First-principles data

According to r2SCAN+rVV10, a bilayer with SnS on top of Cu2WS4 has a binding energy per unit area of 15.2 meV/Å², an interlayer spacing of 3.21 angstrom and an interface dipole potential step of -0.111 eV. According to r2SCAN+rVV10, SnS2 on TiNBr has a binding energy per unit area of 11.35 meV/Å², an interlayer spacing of 3.419 angstrom and an interface dipole potential step of 0.022 eV. According to r2SCAN+rVV10, a bilayer with SnS on top of ZrNCl (remark: unreliable, as it has next to no gap) has a binding energy per unit area of 13.44 meV/Å², an interlayer spacing of 3.441 angstrom and an interface dipole potential step of 0.096 eV. According to r2SCAN+rVV10, a bilayer with ZrNCl on top of MoSe2 has a binding energy per unit area of 14.16 meV/Å², an interlayer spacing of 3.526 angstrom and an interface dipole potential step of -0.068 eV. According to r2SCAN+rVV10, a bilayer with SnSb2Te4 on top of MoSeTe has a binding energy per unit area of 15.9 meV/Å², an interlayer spacing of 3.84 angstrom and an interface dipole potential step of 0.0894 eV. According to r2SCAN+rVV10, a bilayer with MoxW1−xSe2 (x = 0.5) on top of WTe2 has a binding energy per unit area of 17.4 meV/Å², an interlayer spacing of 3.72 angstrom and an interface dipole potential step of 0.0424 eV. According to r2SCAN+rVV10, a bilayer with MgAl2S4 on top of antimonene has a binding energy per unit area of 10.8 meV/Å², an interlayer spacing of 3.77 angstrom and an interface dipole potential step of -0.132 eV. According to r2SCAN+rVV10, a bilayer with HfS2 on top of Cu2WS4 has a binding energy per unit area of 12.42 meV/Å², an interlayer spacing of 3.253 angstrom and an interface dipole potential step of 0.045 eV. At the r2SCAN+rVV10 level, a bilayer with WTe2 on top of MoTeS (remark: unreliable, as it has next to no gap) shows a binding energy per unit area of 18.13 meV/Å², an interlayer spacing of 3.558 angstrom and an interface dipole potential step of -0.229 eV. According to r2SCAN+rVV10, a bilayer with GeS on top of WSe2 has a binding energy per unit area of 18.4 meV/Å², an interlayer spacing of 3.38 angstrom and an interface dipole potential step of 0.0600 eV. According to r2SCAN+rVV10, a bilayer with BiTeCl on top of SnS2 has a binding energy per unit area of 10.12 meV/Å² and an interlayer spacing of 3.32 angstrom. At the r2SCAN+rVV10 level, PbO on WSi2N4 shows a binding energy per unit area of 13.2 meV/Å², an interlayer spacing of 3.63 angstrom and an interface dipole potential step of 0.153 eV. At the r2SCAN+rVV10 level, a bilayer with GaS on top of PbBi2Te4 shows a binding energy per unit area of 12.85 meV/Å² and an interlayer spacing of 3.554 angstrom. At the r2SCAN+rVV10 level, WSeTe on In2Se3-oct (remark: unreliable, as it has next to no gap) shows a binding energy per unit area of 16.05 meV/Å², an interlayer spacing of 3.694 angstrom and an interface dipole potential step of -0.698 eV. According to r2SCAN+rVV10, a bilayer with ZrSSe on top of WS2 has a binding energy per unit area of 15.7 meV/Å², an interlayer spacing of 3.36 angstrom and an interface dipole potential step of 0.0682 eV. At the r2SCAN+rVV10 level, WSeS on SnS2 shows a binding energy per unit area of 14.90 meV/Å², an interlayer spacing of 3.394 angstrom and an interface dipole potential step of 0.007 eV. According to r2SCAN+rVV10, a bilayer with YOI on top of MoSeTe has a binding energy per unit area of 13.2 meV/Å², an interlayer spacing of 3.91 angstrom and an interface dipole potential step of -0.0776 eV. At the r2SCAN+rVV10 level, a bilayer with PtSeTe on top of WTeS shows a binding energy per unit area of 16.30 meV/Å², an interlayer spacing of 3.523 angstrom and an interface dipole potential step of -0.157 eV. According to r2SCAN+rVV10, a bilayer with ZrSSe on top of WSe2 has a binding energy per unit area of 15.7 meV/Å², an interlayer spacing of 3.45 angstrom and an interface dipole potential step of 0.117 eV. According to r2SCAN+rVV10, a bilayer with CdI2 on top of GaS has a binding energy per unit area of 10.72 meV/Å², an interlayer spacing of 3.616 angstrom and an interface dipole potential step of -0.021 eV. At the r2SCAN+rVV10 level, a bilayer with WTe2 on top of SnS shows a binding energy per unit area of 19.23 meV/Å², an interlayer spacing of 3.59 angstrom and an interface dipole potential step of -0.10 eV. At the r2SCAN+rVV10 level, MoSe2 on WSSe shows a binding energy per unit area of 17.6 meV/Å², an interlayer spacing of 3.54 angstrom and an interface dipole potential step of 0.0300 eV. According to r2SCAN+rVV10, a bilayer with MoTeS on top of ZrSe2 has a binding energy per unit area of 15.7 meV/Å², an interlayer spacing of 3.34 angstrom and an interface dipole potential step of 0.00766 eV. At the r2SCAN+rVV10 level, a bilayer with arsenene on top of WSi2N4 shows a binding energy per unit area of 15.26 meV/Å², an interlayer spacing of 3.524 angstrom and an interface dipole potential step of 0.175 eV. At the r2SCAN+rVV10 level, a bilayer with GeS on top of PtSe2 shows a binding energy per unit area of 17.63 meV/Å², an interlayer spacing of 3.259 angstrom and an interface dipole potential step of -0.086 eV. According to r2SCAN+rVV10, a bilayer with MoxW1−xSe2 (x = 0.25) on top of ZrS2 has a binding energy per unit area of 15.7 meV/Å², an interlayer spacing of 3.41 angstrom and an interface dipole potential step of -0.119 eV. At the r2SCAN+rVV10 level, a bilayer with PtTeS on top of MoSeS shows a binding energy per unit area of 16.50 meV/Å², an interlayer spacing of 3.245 angstrom and an interface dipole potential step of 0.114 eV. At the r2SCAN+rVV10 level, a bilayer with Bi2Te2Se on top of GaS shows a binding energy per unit area of 12.96 meV/Å² and an interlayer spacing of 3.548 angstrom.